Ca2Li4Zn3Ga (P-4m2) (on the lattice of Ca2Au4Zn3Ga) was studied in TASK (remark: doubtful), where its average DOS within approximately ±0.2 eV of the Fermi level equals 0.425 states/eV per atom.